Simulation summary

Calculations on CoAuCu (space group No. 156) (+2% equibiaxial strain in (11-20)) with PBEsol+DMFT yield a Sommerfeld parameter γ of 101.52 mJ/(mol K²). With PBEsol+DMFT, we obtain for V2Co (space group No. 140) a Sommerfeld parameter γ of 10.758 mJ/(mol K²). Calculations on Ru2AgCu3 (space group No. 6) with PBEsol+DMFT yield a Sommerfeld parameter γ of 27.522 mJ/(mol K²). Calculations on NiSbO4 (space group I41md) with PBEsol+DMFT yield a Sommerfeld parameter γ of 24.948 mJ/(mol K²). With PBEsol+DMFT, we obtain for a 2D sheet of Ni2PTe2 (space group No. 194) (layer number N = 1) a Sommerfeld parameter γ of 6.005 mJ/(mol K²). With PBEsol+DMFT, we obtain for Nb3WAl2 (space group No. 123) a Sommerfeld parameter γ of 14.256 mJ/(mol K²). Calculations on RuIn2 (space group No. 70) with PBEsol+DMFT yield a Sommerfeld parameter γ of 0.633 mJ/(mol K²). With PBEsol+DMFT, we obtain for Sc3PdNi2 (space group No. 123) a Sommerfeld parameter γ of 9.870 mJ/(mol K²). With PBEsol+DMFT, we obtain for the (100) surface of RhCuSe4 (space group P2/m) (9.6 Å film) a Sommerfeld parameter γ of 6.888 mJ/(mol K²). When Ti (hcp, P63/mmc) is measured, the Sommerfeld coefficient is 3.35 mJ/(mol K²) (specific heat). With PBEsol+DMFT, we obtain for titanium (Ti) (space group No. 72) a Sommerfeld parameter γ of 3.440 mJ/(mol K²). With PBEsol+DMFT, we obtain for CoIn2Ni2 (space group I4mm) a Sommerfeld parameter γ of 23.745 mJ/(mol K²). With PBEsol+DMFT, we obtain for Sc5Co4Sb (space group P4/mmm) a Sommerfeld parameter γ of 18.12 mJ/(mol K²). Calculations on Cu3Au-type NbIr3 (under uniaxial strain of +2% in the [110] direction) with PBEsol+DMFT yield a Sommerfeld parameter γ of 3.636 mJ/(mol K²). Calculations on ZrTaFe2 (space group No. 123) with PBEsol+DMFT yield a Sommerfeld parameter γ of 26.156 mJ/(mol K²). Calculations on TaNbSi3C5 (space group No. 156) (at a pressure of 6 GPa) with PBEsol+DMFT yield a Sommerfeld parameter γ of 10.39 mJ/(mol K²). Calculations on Fe3Al2Pb (space group No. 187) with PBEsol+DMFT yield a Sommerfeld parameter γ of 125.28 mJ/(mol K²).